Simulation summary

r²SCAN+rVV10 run on orthorhombic GeS2 [No. 43] finished: shear modulus = 15 GPa, Young's modulus = 36 GPa [lab value: GeS2 (amorphous): shear modulus 8.9 GPa, Young's modulus 20 GPa]